Cd2SeS in I41/amd, #141 by r2SCAN+rVV10 => unit cell volume 340.8 Å³, number of formula units Z 4